First-principles data

formula	symmetry	theory	cell volume (Z = 2) [Å³]	volume per atom [Å³]
Pt5Si4	P21/m	r2SCAN meta-GGA	275.6	15.31